1. Sn (101)/1L PdSe2: r²SCAN+rVV10 unrelaxed work of separation W_sep 0.555 J m⁻², interface distance d 2.60 Å, work function Φ of the contact 4.22 eV, ΔE_vac on adding the sheet 0.319 eV
2. Au4VHf [P4/mmm]: DFT (r2SCAN) V NQCC (absolute value) 1.80 MHz, highest pure quadrupole resonance frequency of vanadium 0.378 MHz